Simulation summary

formula	symmetry	method	optical absorption per unit volume of a small spherical particle in water between 400 and 700 nm [μm²/μm³]	optical absorption per unit volume of a small spherical particle in water between 700 and 1350 nm [μm²/μm³]
Hf₃Pd₂ZnAl₃	P-62m, No. 189	r²SCAN	14	4.1
MgZnGe	P4/nmm, No. 129	r²SCAN	3.6	5.6
L21 Ru₂FeSi	-	r²SCAN	8.3	4.5
Pt₅Ag	P4/mmm, No. 123	r²SCAN	13	2.3
NbRuAs	Pnma	r²SCAN	10	3.1
Ti₄CuSnN₂	P-6m2, No. 187	r²SCAN	15	5.5
RuAl₁₄	P4₂/mnm, No. 136	r²SCAN	5.5	1.5
Ag₃In	Pmmn, No. 59	r²SCAN	22	1.3